Within DFT-r2SCAN, IrRhNiHf [Pmmm] is found to have an absorption of a small sphere in water (400 to 700 nm) of 8.8 μm²/μm³ and an absorption of a small sphere in water (700 to 1350 nm) of 5.1 μm²/μm³.
InPt₆Mg₅ [Immm] was studied in DFT-r2SCAN, where its absorption of a small sphere in water (400 to 700 nm) equals 19 μm²/μm³ and its absorption of a small sphere in water (700 to 1350 nm) equals 5.0 μm²/μm³.
Ag₃BS₄ [Pmn2₁] was studied in DFT-r2SCAN, where its absorption of a small sphere in water (400 to 700 nm) equals 16 μm²/μm³ and its absorption of a small sphere in water (700 to 1350 nm) equals 22 μm²/μm³.
Within DFT-r2SCAN, Mo₅Ge₃ [I4/mcm] is found to have an absorption of a small sphere in water (400 to 700 nm) of 10 μm²/μm³ and an absorption of a small sphere in water (700 to 1350 nm) of 4.1 μm²/μm³.
Within DFT-r2SCAN, GaRh₅Sc₆ [Immm] is found to have an absorption of a small sphere in water (400 to 700 nm) of 22 μm²/μm³ and an absorption of a small sphere in water (700 to 1350 nm) of 5.6 μm²/μm³.
Al₄Zn₃Ca [P4/mmm] was studied in DFT-r2SCAN, where its absorption of a small sphere in water (400 to 700 nm) equals 8.6 μm²/μm³ and its absorption of a small sphere in water (700 to 1350 nm) equals 6.2 μm²/μm³.
Ti10Ge3As3 [P-62m] was studied in DFT-r2SCAN, where its absorption of a small sphere in water (400 to 700 nm) equals 17 μm²/μm³ and its absorption of a small sphere in water (700 to 1350 nm) equals 4.9 μm²/μm³.
Within DFT-r2SCAN, Ga₄Pd₃Ca₂ [Cmce] is found to have an absorption of a small sphere in water (400 to 700 nm) of 26 μm²/μm³ and an absorption of a small sphere in water (700 to 1350 nm) of 3.8 μm²/μm³.
Within DFT-r2SCAN, Y₄CaSe₅ [I4/m] is found to have an absorption of a small sphere in water (400 to 700 nm) of 44 μm²/μm³ and an absorption of a small sphere in water (700 to 1350 nm) of 8.9 μm²/μm³.
Within DFT-r2SCAN, ZnPt₅Mg₂Si₂ [P4/mbm] is found to have an absorption of a small sphere in water (400 to 700 nm) of 16 μm²/μm³ and an absorption of a small sphere in water (700 to 1350 nm) of 5.1 μm²/μm³.
Zn₂Ag₂Mg [C2/m] was studied in DFT-r2SCAN, where its absorption of a small sphere in water (400 to 700 nm) equals 11 μm²/μm³ and its absorption of a small sphere in water (700 to 1350 nm) equals 3.0 μm²/μm³.
Within DFT-r2SCAN, SnRh₂P [Pmmn] is found to have an absorption of a small sphere in water (400 to 700 nm) of 16 μm²/μm³ and an absorption of a small sphere in water (700 to 1350 nm) of 5.7 μm²/μm³.